According to MACE-MPA-0+D3(BJ) (machine-learned potential), an atomically thin sheet of SnS2 (tin disulfide) (bilayer, parallel stacking, S over Sn) has an interlayer binding energy E_b of the two sheets of 0.387 J m-2.
According to DFT (LDA), an atomically thin sheet of WS2 (tungsten disulfide) (bilayer, 180° twist, S on top of W) has an interlayer binding energy E_b of the two sheets of 0.204 J m-2.
At the PBE+D3(BJ) level, an atomically thin sheet of PtSe2 (platinum diselenide) (bilayer, 0° twist, Se over deeper-lying Se) shows an interlayer binding energy E_b of the two sheets of 0.562 J m-2.
At the CHGNet 0.3.0+D3(BJ) (machine-learned potential) level, a sheet of WSeTe (two layers, turned 180°, Te over W) shows an interlayer binding energy E_b of the two sheets of 0.585 J m-2.
According to PBE+D3(BJ), an atomically thin sheet of ordered GaSe0.5S0.5 (bilayer, 180° twist, S on top of Ga) has an interlayer binding energy E_b of the two sheets of 0.284 J m-2.
According to SevenNet-l3i5+D3(BJ) (machine-learned potential), an atomically thin sheet of Cd2AsBr (bilayer, 180° twist, Cd on top of Br) has an interlayer binding energy E_b of the two sheets of 0.240 J m-2.
According to PBE+D3(BJ), an atomically thin sheet of MoSSe (bilayer, parallel stacking, S over Se) has an interlayer binding energy E_b of the two sheets of 0.345 J m-2.
According to MACE-MPA-0+D3(BJ) (machine-learned potential), a sheet of NiClBr (two layers, turned 180°, Cl over Cl) has an interlayer binding energy E_b of the two sheets of 0.230 J m-2.
At the rev-vdW-DF2 level, a sheet of PbBi2Te4 (two layers, parallel, Te over Te) shows an interlayer binding energy E_b of the two sheets of 0.171 J m-2.
At the r2SCAN+rVV10 level, an atomically thin sheet of MoTe2 (molybdenum ditelluride) (double layer, interlayer rotation 180°, Te–Te eclipsed across the interface) shows an interlayer binding energy E_b of the two sheets of 0.210 J m-2.
According to rev-vdW-DF2, an atomically thin sheet of WSe2 (tungsten diselenide) (double layer, 180° relative rotation, Se facing a hollow of the other layer) (remark: doubtful) has an interlayer binding energy E_b of the two sheets of 0.319 J m-2.
At the PBE+D3(BJ) level, a sheet of InTe (two layers, turned 180°, Te over In) shows an interlayer binding energy E_b of the two sheets of 0.297 J m-2.